1. Sr2CrSnO6 [C2/m, #12]: r2SCAN+U conduction-band effective mass 2.30 mₑ
2. UPb2 [Cmmm]: DFT-HSE06 N(E) within ~0.2 eV of E_F 0.476 states/eV per atom, spin polarization around the Fermi energy 10.84 %, largest local magnetic moment (spin contribution) 2.730 μB